Simulation summary

Ca3Al2O6 [R-3] / PBE0 / E_f -3.06 eV/atom [lab value: Ca3Al2O6 (Pa-3): formation enthalpy = -3561 kJ/mol (298 K)]
CsRbCaBr4 [I4mm] / hybrid DFT (HSE06) / theoretical band gap Eg 5.46 eV